compound, space group, theory, result
Sc6PdSi2, "P-62m, No. 189", r2SCAN meta-GGA, μ_0M_s 0.20 T; DOS spin polarization at E_F 77 %
Hf2ZrN2, "R-3m, No. 166", r2SCAN meta-GGA, total DOS at the Fermi energy calculated with SOC 0.27 per eV per atom; cohesive energy E_c including the spin-orbit interaction 7.06 eV atom⁻¹
ScTlSnBr6, "P312, No. 149", r2SCAN meta-GGA, average electronic part of the relative permittivity 4.139; mean long-wavelength refractive index 2.034
Ba3PuZr2O9, P-3m1, r²SCAN+U, net spin moment 0.00 Bohr magnetons per atom